{"formula": "CoCrB₂", "sg": "I4̄m2", "xc": "GGA-PBE", "shear modulus of elasticity [GPa]": 192, "elastic modulus (E) [GPa]": 475}
{"formula": "CsTlPo2", "sg": "I4/mcm", "xc": "r²SCAN+rVV10", "shear modulus of elasticity [GPa]": 8, "elastic modulus (E) [GPa]": 21}
{"formula": "ZnCo2O4", "sg": "Fd-3m", "xc": "r²SCAN", "shear modulus of elasticity [GPa]": 92, "elastic modulus (E) [GPa]": 243}
{"formula": "Ni₄Co₃Tm₃B₂", "sg": "R3m", "xc": "GGA-PBE", "shear modulus of elasticity [GPa]": 76.4, "elastic modulus (E) [GPa]": 196}
{"formula": "B2 LuZn", "sg": "Pm-3m", "xc": "r²SCAN", "shear modulus of elasticity [GPa]": 45, "elastic modulus (E) [GPa]": 113}
{"formula": "Nd₂CaN₂Se", "sg": "P6₃/mmc", "xc": "r²SCAN", "shear modulus of elasticity [GPa]": 55.9, "elastic modulus (E) [GPa]": 141}
{"formula": "HgCs₂GeTe₄", "sg": "I4̄2m", "xc": "r²SCAN+rVV10", "shear modulus of elasticity [GPa]": 9, "elastic modulus (E) [GPa]": 24}
{"formula": "full-Heusler SnMnNi₂", "xc": "r²SCAN", "shear modulus of elasticity [GPa]": 46, "elastic modulus (E) [GPa]": 126}
{"formula": "AuCeGe", "sg": "P6₃mc", "xc": "r²SCAN", "shear modulus of elasticity [GPa]": 46, "elastic modulus (E) [GPa]": 117}
{"formula": "CuTiGe", "sg": "P6₃/mmc", "xc": "r²SCAN", "shear modulus of elasticity [GPa]": 80, "elastic modulus (E) [GPa]": 203}
{"formula": "vanadium monoxide (VO)", "sg": "Pm3̄m", "xc": "GGA-PBE", "shear modulus of elasticity [GPa]": 152, "elastic modulus (E) [GPa]": 381}
{"formula": "T′-PdLa₂O₄", "sg": "I4/mmm", "xc": "r²SCAN", "shear modulus of elasticity [GPa]": 59, "elastic modulus (E) [GPa]": 155}
{"formula": "FeZrP", "sg": "Pnma", "xc": "GGA-PBE", "shear modulus of elasticity [GPa]": 121, "elastic modulus (E) [GPa]": 302}
{"formula": "CsP₂ON₃", "sg": "Imma", "xc": "r²SCAN+rVV10", "shear modulus of elasticity [GPa]": 75.3, "elastic modulus (E) [GPa]": 181}
{"formula": "WNi2Ir", "sg": "I-4m2", "xc": "GGA-PBE", "shear modulus of elasticity [GPa]": 115, "elastic modulus (E) [GPa]": 304}
{"formula": "LaMg2Si2", "sg": "P4/mmm", "xc": "r²SCAN", "shear modulus of elasticity [GPa]": 54, "elastic modulus (E) [GPa]": 128}
{"formula": "MoMgBa₂O₆", "sg": "Fm3̄m", "xc": "r²SCAN+U", "shear modulus of elasticity [GPa]": 82, "elastic modulus (E) [GPa]": 204}
{"formula": "NbTiS₂", "sg": "P3̄m1", "xc": "GGA-PBE", "shear modulus of elasticity [GPa]": 105, "elastic modulus (E) [GPa]": 258}
{"formula": "Ta₄HoC₅", "sg": "I4/m", "xc": "GGA-PBE", "shear modulus of elasticity [GPa]": 196, "elastic modulus (E) [GPa]": 477}
{"formula": "GaRhY", "sg": "Pnma", "xc": "GGA-PBE", "shear modulus of elasticity [GPa]": 29, "elastic modulus (E) [GPa]": 79}
{"formula": "CuMoTi₂", "sg": "P4/mmm", "xc": "GGA-PBE", "shear modulus of elasticity [GPa]": 42, "elastic modulus (E) [GPa]": 114}
{"formula": "SnNi₄Ge", "sg": "Pmn2₁", "xc": "r²SCAN", "shear modulus of elasticity [GPa]": 33.9, "elastic modulus (E) [GPa]": 95}
{"formula": "LuLiSi", "sg": "P6̄2m", "xc": "r²SCAN", "shear modulus of elasticity [GPa]": 56.9, "elastic modulus (E) [GPa]": 134}
{"formula": "GaAlSb2", "sg": "P-4m2", "xc": "r²SCAN", "shear modulus of elasticity [GPa]": 33, "elastic modulus (E) [GPa]": 83}